DFT results

| formula | symmetry | system | theory | remark | result | measured |
|---|---|---|---|---|---|---|
| RuLa<sub>2</sub>C<sub>4</sub> | Ibam | - | DFT-r2SCAN | - | energy above hull 19 meV/atom; cohesive energy 6.67 eV/atom; states at Fermi level 0.15 per eV per atom; unenhanced Sommerfeld coefficient 2.45 mJ/(mol K²); density 6.40 g/cm³ | - |
| WRb<sub>2</sub>Cl<sub>6</sub> | C2/m | - | r2SCAN+U+rVV10 | - | vibrational entropy (50 K) 69.3 J/(mol K); vibrational entropy (100 K) 159.3 J/(mol K); vibrational entropy (200 K) 285.3 J/(mol K); vibrational entropy (298 K) 368.1 J/(mol K); vibrational entropy (600 K) 521.1 J/(mol K); vibrational entropy (1000 K) 634.5 J/(mol K) | - |
| Ba3Ge2P4 | P21/c | - | a learned potential, harmonic, at constant volume, without any electrons' part, on a structure that the potential relaxed and DFT didn't | - | harmonic heat capacity at 298 K by a learned potential 208.8 J/(mol K) | - |
| AuMg<sub>3</sub>Ba | Pm-3m | - | DFT-r2SCAN | - | energy above hull 61 meV/atom; cohesive energy 2.45 eV/atom; states at Fermi level 0.27 per eV per atom; unenhanced Sommerfeld coefficient 3.20 mJ/(mol K²); density 4.72 g/cm³; formation energy with spin-orbit coupling -0.348 eV/atom | - |
| PbTh<sub>3</sub>C<sub>2</sub> | P6<sub>3</sub>/mmc | - | DFT-r2SCAN | - | energy above hull 0.0 meV/atom; cohesive energy 6.48 eV/atom; states at Fermi level 0.46 per eV per atom; unenhanced Sommerfeld coefficient 6.48 mJ/(mol K²); density 10.82 g/cm³; formation energy with spin-orbit coupling -0.518 eV/atom | - |
| In<sub>2</sub>Pt<sub>9</sub>Pd | P4/mmm | - | DFT-r2SCAN | - | energy above hull 11 meV/atom; cohesive energy 5.29 eV/atom; states at Fermi level 0.99 per eV per atom; unenhanced Sommerfeld coefficient 28.0 mJ/(mol K²); density 18.27 g/cm³; formation energy with spin-orbit coupling -0.269 eV/atom | - |
| HgCu<sub>2</sub>SiSe<sub>2</sub>S<sub>2</sub> | Fmm2 | - | DFT-r2SCAN | - | isochoric heat capacity (50 K) 67.2 J/(mol K); isochoric heat capacity (100 K) 120.0 J/(mol K); isochoric heat capacity (200 K) 166.4 J/(mol K); isochoric heat capacity (298 K) 182.4 J/(mol K); isochoric heat capacity (600 K) 195.2 J/(mol K); isochoric heat capacity (1000 K) 197.6 J/(mol K) | - |
| Rh2Cu3 | I4/mmm | at 16 GPa | PBEsol+DMFT | - | electronic heat capacity coefficient γ 25.390 mJ/(mol K²) | - |
| ZnFe<sub>2</sub>Hf<sub>2</sub> | Immm | - | PBEsol+DMFT | - | electronic heat capacity coefficient γ 13.385 mJ/(mol K²) | - |
| CuIrLa | Imma | - | DFT-r2SCAN | - | energy above hull 53 meV/atom; cohesive energy 5.48 eV/atom; states at Fermi level 0.43 per eV per atom; unenhanced Sommerfeld coefficient 3.09 mJ/(mol K²); density 11.91 g/cm³; formation energy with spin-orbit coupling -0.490 eV/atom | - |
| Sn<sub>2</sub>GaPd<sub>4</sub>Ca | R-3m | - | DFT-r2SCAN | - | energy above hull 85 meV/atom; cohesive energy 4.09 eV/atom; states at Fermi level 0.38 per eV per atom; unenhanced Sommerfeld coefficient 7.20 mJ/(mol K²); density 8.46 g/cm³; formation energy with spin-orbit coupling -0.608 eV/atom | - |
| CuPt<sub>6</sub>Cr | Fm-3m | - | DFT-r2SCAN | - | energy above hull 19 meV/atom; cohesive energy 5.41 eV/atom; states at Fermi level 1.05 per eV per atom; unenhanced Sommerfeld coefficient 19.76 mJ/(mol K²); density 18.22 g/cm³; formation energy with spin-orbit coupling -0.211 eV/atom | - |
| Tb3FeB7 | Cmcm | - | DFT-r2SCAN | - | energy above hull 12 meV/atom; states at Fermi level 0.18 per eV per atom; unenhanced Sommerfeld coefficient 4.7 mJ/(mol K²); density 8.02 g/cm³; net moment without 4f moments 0.58 μB per formula unit | - |
| Al<sub>2</sub>InPAs<sub>2</sub> | P3m1 | - | PET-OMAD-S (machine-learned potential) | - | lowest optical phonon at the zone centre (negative if imaginary) 44.31 cm⁻¹; mean linear thermal expansion coefficient at 300 K 3.109 10⁻⁶/K; thermal expansion coefficient across the c axis at 300 K 3.139 10⁻⁶/K; thermal expansion coefficient along the c axis at 300 K 3.047 10⁻⁶/K; mean Grüneisen parameter at 300 K 0.394; heat capacity at constant pressure at 300 K 134.40 J/(mol K) | - |
| MoTa<sub>2</sub>N<sub>3</sub> | R32 | - | PBEsol+DMFT | - | electronic heat capacity coefficient γ 6.336 mJ/(mol K²) | - |
| InSbSe<sub>3</sub> | Pnma | - | r2SCAN+rVV10 | - | vibrational entropy (50 K) 36.5 J/(mol K); vibrational entropy (100 K) 88.5 J/(mol K); vibrational entropy (200 K) 162.5 J/(mol K); vibrational entropy (298 K) 210.0 J/(mol K); vibrational entropy (600 K) 295.5 J/(mol K); vibrational entropy (1000 K) 359.0 J/(mol K) | - |
| amorphous Fe80.2B11.2Si8.6 | - | - | DFT-r2SCAN | a learned potential made the glass | vibrational entropy at 300 K 3.16 k_B per atom; zero-point energy 46.1 meV/atom | - |
| NiTe | R-3m | - | r2SCAN+rVV10 | - | energy above hull 26 meV/atom; cohesive energy 3.89 eV/atom; states at Fermi level 0.68 per eV per atom; unenhanced Sommerfeld coefficient 3.20 mJ/(mol K²); density 7.37 g/cm³; formation energy with spin-orbit coupling -0.175 eV/atom | NiTe (NiAs type, P63/mmc): density 8.5 g/cm³ (X-ray density, X-ray powder diffraction); NiTe (P63/mmc): cohesive energy 3.42 eV per atom (heats of formation), formation enthalpy -38 kJ/mol (298 K) |
| PdRu<sub>4</sub>Zr<sub>5</sub> | P4/mmm | - | DFT-r2SCAN | - | energy above hull 30 meV/atom; cohesive energy 6.46 eV/atom; states at Fermi level 0.53 per eV per atom; unenhanced Sommerfeld coefficient 12.4 mJ/(mol K²); density 9.12 g/cm³ | - |
| AuAgPd<sub>2</sub>Sb<sub>8</sub> | I4/mmm | - | PBEsol+DMFT | - | electronic heat capacity coefficient γ 12.47 mJ/(mol K²) | - |
| Al<sub>3</sub>MgO | P3m1 | - | PET-MAD, harmonic, at constant volume, on a structure that the potential relaxed and DFT didn't | - | harmonic heat capacity at 298 K by a learned potential 104.5 J/(mol K) | - |
| TaNbO4 | P2/c | - | DFT-r2SCAN | - | energy above hull 71 meV/atom; cohesive energy 7.10 eV/atom; states at Fermi level 0.12 per eV per atom; unenhanced Sommerfeld coefficient 1.68 mJ/(mol K²); density 7.95 g/cm³; formation energy with spin-orbit coupling -2.807 eV/atom | - |
| amorphous Zr90La10 oxynitride with 39% N | - | - | r2SCAN+rVV10 | a learned potential made the glass | vibrational entropy at 300 K 2.38 k_B per atom; zero-point energy 66.4 meV/atom | - |
| Y<sub>2</sub>GeS | I4<sub>1</sub>/amd | - | r2SCAN, quasi-harmonic to first order, at constant pressure, with the electrons' part, if any | - | heat capacity at constant pressure at 300 K by r2SCAN 95.6 J/(mol K) | - |